{"compound": "BeZnSeTe", "space_group": "#160", "system": "under biaxial strain of -1% in the (0001) plane", "method": "PBEsol", "C33 [GPa]": 132.6, "C44 [GPa]": 29.63, "strain energy [meV per atom]": 2.252, "average in-plane stress (tensile positive) [GPa]": -1.360, "Poisson's ratio from the Hill-averaged bulk and shear moduli": 0.279, "longitudinal wave velocity of the polycrystalline aggregate [km s⁻¹]": 4.613}
{"compound": "HfRuPtSi2", "space_group": "#119", "method": "PBEsol", "C33 [GPa]": 381.1, "C44 [GPa]": 73.91, "directionally averaged bare plasma frequency [eV]": 5.009, "in-plane Drude plasma frequency [eV]": 4.390, "unscreened plasma frequency along c [eV]": 6.061, "orientationally averaged ρλ figure of merit [10⁻¹⁶ Ω m²]": 13.09}
{"compound": "InAl2N3", "space_group": "#164", "method": "PBEsol", "C33 [GPa]": 530.4, "C44 [GPa]": 137.8, "Poisson's ratio from the Hill-averaged bulk and shear moduli": 0.225, "longitudinal wave velocity of the polycrystalline aggregate [km s⁻¹]": 8.497, "polycrystalline shear wave velocity [km s⁻¹]": 5.062, "θ_D from elastic constants [K]": 782.3}
{"compound": "ScAlN2", "space_group": "#115", "method": "PBEsol", "C33 [GPa]": 226.9, "C44 [GPa]": 70.33, "Poisson's ratio from the Hill-averaged bulk and shear moduli": 0.346, "longitudinal wave velocity of the polycrystalline aggregate [km s⁻¹]": 8.551, "polycrystalline shear wave velocity [km s⁻¹]": 4.149, "θ_D from elastic constants [K]": 601.7}
{"compound": "Ru2PtNi", "space_group": "#187", "method": "PBEsol", "C33 [GPa]": 483.0, "C44 [GPa]": 81.98, "Poisson's ratio from the Hill-averaged bulk and shear moduli": 0.340, "longitudinal wave velocity of the polycrystalline aggregate [km s⁻¹]": 5.557, "polycrystalline shear wave velocity [km s⁻¹]": 2.734, "θ_D from elastic constants [K]": 387.1}
{"compound": "CaGaSnH", "space_group": "#156", "method": "PBEsol", "C33 [GPa]": 58.22, "C44 [GPa]": 30.13, "Poisson's ratio from the Hill-averaged bulk and shear moduli": 0.215, "longitudinal wave velocity of the polycrystalline aggregate [km s⁻¹]": 4.324, "polycrystalline shear wave velocity [km s⁻¹]": 2.604, "θ_D from elastic constants [K]": 318.2}
{"compound": "CuAu-ordered GaAlN2", "space_group": "P-4m2", "system": "+2.4% biaxial strain in the (001) plane", "method": "PBEsol", "C33 [GPa]": 228.5, "C44 [GPa]": 161.2, "strain energy [meV per atom]": 9.627, "average in-plane stress (tensile positive) [GPa]": 5.772, "Poisson's ratio from the Hill-averaged bulk and shear moduli": 0.247, "longitudinal wave velocity of the polycrystalline aggregate [km s⁻¹]": 8.343}
{"compound": "LiTiO2", "space_group": "I41/amd", "method": "PBEsol", "C33 [GPa]": 308.8, "C44 [GPa]": 106.3, "Poisson's ratio from the Hill-averaged bulk and shear moduli": 0.206, "longitudinal wave velocity of the polycrystalline aggregate [km s⁻¹]": 9.310, "polycrystalline shear wave velocity [km s⁻¹]": 5.666, "θ_D from elastic constants [K]": 913.3}
{"compound": "GaBNP", "space_group": "P3m1", "system": "+3% biaxial strain in the (0001) plane", "method": "PBEsol", "C33 [GPa]": 397.6, "C44 [GPa]": 82.24, "strain energy [meV per atom]": 25.25, "average in-plane stress (tensile positive) [GPa]": 11.04, "Poisson's ratio from the Hill-averaged bulk and shear moduli": 0.177, "longitudinal wave velocity of the polycrystalline aggregate [km s⁻¹]": 8.147}
{"compound": "TaTiMoP3", "space_group": "#156", "method": "PBEsol", "C33 [GPa]": 392.9, "C44 [GPa]": 189.3, "directionally averaged bare plasma frequency [eV]": 1.975, "in-plane Drude plasma frequency [eV]": 1.746, "unscreened plasma frequency along c [eV]": 2.367, "orientationally averaged ρλ figure of merit [10⁻¹⁶ Ω m²]": 30.10}
{"compound": "CdZnS2", "space_group": "#115", "system": "under biaxial strain of +1.2% in the (001) plane", "method": "PBEsol", "C33 [GPa]": 85.56, "C44 [GPa]": 34.03, "strain energy [meV per atom]": 0.998, "average in-plane stress (tensile positive) [GPa]": 0.763, "Poisson's ratio from the Hill-averaged bulk and shear moduli": 0.341, "longitudinal wave velocity of the polycrystalline aggregate [km s⁻¹]": 4.679}
{"compound": "Ti2AgAl", "space_group": "P3m1", "method": "PBEsol", "C33 [GPa]": 243.1, "C44 [GPa]": 52.82, "directionally averaged bare plasma frequency [eV]": 2.619, "in-plane Drude plasma frequency [eV]": 3.113, "unscreened plasma frequency along c [eV]": 1.093, "orientationally averaged ρλ figure of merit [10⁻¹⁶ Ω m²]": 23.02}